DFT results

NbSI3 (Pna2_1)
functional: a switching path (energies and Berry phases in r²SCAN+D4)
intrinsic coercive field: 12.1 MV/cm